DFT results

Mo2O10Rb2W in P212121 by r2SCAN, of the electrons alone, at long wavelengths => refractive index 1.840, refractive index anisotropy (Δn) 0.227
BiBr4Li in C2/m, 2D slab, 1-layer by PBE+D3(BJ) => cleaving energy 0.2 J m⁻²